r²SCAN+rVV10 run on tin tantalum oxide (Sn₂Ta₂O₇) [P1], (100) facet finished: surface energy = 0.52 J/m²
HSE run on CdC₄N₂H₄Cl₂ [C2/m], (100) facet, 5.8 Å film finished: surface energy = 0.05 J/m²
r²SCAN run on indium gallium oxide (InGaO₃) [R-3], (01-12) facet, O termination above O and In finished: surface energy = 1.36 J/m²
PET-OMat-S (machine-learned potential) run on Ir-Co compound Ir₃Co₂ [R-3m], (10-11) facet, 9.2 Å film finished: surface energy = 2.59 J/m²
r²SCAN+rVV10 run on calcium yttrium telluride (CaY₂Te₃) [P-3m1], (10-13) facet (remark: perhaps lowered by a distortion) finished: surface energy = 0.66 J/m²
r²SCAN run on YMnVSi2 [I-4m2], (100) surface, 5.7 Å film (remark: doubtful) finished: surface energy = 2.03 J/m²
r²SCAN run on Sr3Ni7N4 [Immm], (001) surface finished: surface energy = 0.94 J/m²